First-principles data

| formula | symmetry | system | functional | WF [eV] |
|---|---|---|---|---|
| hexagonal ThAl3 | P63/mmc, No. 194 | (0001)-oriented surface | r²SCAN | 3.84 |
| tetragonal NdW2O7 | I4/mmm, No. 139 | (001)-oriented surface | r²SCAN | 6.24 |